Simulation summary

Compound & Symmetry & Functional & Result \\
\hline
Be2RuH6 & Fm-3m & PET-OMAD-S (machine-learned potential) & unit cell volume 210.1 Å³; number of formula units Z 4 \\
Mn3BeB16 & P2/m & r²SCAN & volume of the conventional unit cell 143.0 Å³; number of formula units Z 1 \\
Ta2WRh & Fm-3m & PET-OMat-S (machine-learned potential) & volume of the unit cell 265.9 Å³; number of atoms in the cell 16; volume per atom 16.62 Å³ \\
corundum-type In2O3 & - & GGA-PBE & cell volume V (hexagonal axes, Z = 6) 398.3 Å³ \\
Y4SiTe3 & Cmmm & r2SCAN+rVV10 & unit-cell volume 451.7 Å³; number of atoms in the cell 16; volume per atom 28.23 Å³ \\
Hf5ZrO3 & R3 & MACE-MPA-0 (machine-learned potential) & conventional cell volume (hexagonal axes) 421.6 Å³; number of atoms in the cell 27 \\
PtAu3 & P4/mmm & TPSS & unit-cell volume 67.51 Å³; number of formula units Z 1 \\
BiSbAs & Cm & r2SCAN+rVV10 & volume of the conventional unit cell (Z = 4) 348.7 Å³; volume per atom 29.06 Å³ \\
BaSnN3 & Pm-3m & GGA-PBE & unit cell volume 79.19 Å³; number of formula units Z 1 \\
MgAl2Si2 & P-3m1 & HSE & unit cell volume 95.03 Å³; number of atoms in the cell 5; volume per atom 19.01 Å³ \\
Cd4Zn12Se15 & I-43m & r²SCAN & unit cell volume (62 atoms) 1455 Å³ \\
RuCoCu2Al6 & P3m1 & r²SCAN & cell volume V 145.0 Å³; number of formula units Z 1 \\
MgAl2Te4 & Ama2 & GGA-PBEsol & unit-cell volume (28 atoms) 892.3 Å³ \\
Y2Co3AlGe4 & P-4m2 & r²SCAN & unit cell volume 163.1 Å³; number of formula units Z 1 \\
fluorite TiO2 & Fm-3m & r²SCAN & volume of the conventional unit cell 110.7 Å³; number of formula units Z 4 \\
ReO3-type WO3 & - & LAK & unit cell volume 55.73 Å³; number of formula units Z 1 \\